First-principles data

Nd<sub>2</sub>Ni<sub>2</sub>Al (space group Immm, No. 71); BEEF-vdW (remark: other calculations of this phase find no net moment); total magnetic moment: 6.98 μB per formula unit
Li<sub>2</sub>MgHfZrN<sub>4</sub> (space group P2/c, No. 13); r2SCAN; total magnetic moment: 0.00 μB per formula unit
Al3Ge2Sb2 (space group R3); r2SCAN; total magnetic moment: 0.00 μB per formula unit
MgSe<sub>2</sub> (space group Pnnm, No. 58); r2SCAN; total magnetic moment: 0.00 μB per formula unit
NiMnSe<sub>2</sub> (space group P-4m2, No. 115); r2SCAN+rVV10; total magnetic moment: 3.0 μB per formula unit
thortveitite-type Mn<sub>2</sub>P<sub>2</sub>O<sub>7</sub>; r2SCANh (remark: in its own antiferromagnetic order); total magnetic moment: 0.00 μB per formula unit
Co<sub>2</sub>Si<sub>3</sub>Te<sub>3</sub> (space group R-3, No. 148); r2SCAN+rVV10; total magnetic moment: 0.00 μB per formula unit
LiRuF4 (space group Cmmm); r2SCAN+rVV10; total magnetic moment: 0.00 μB per formula unit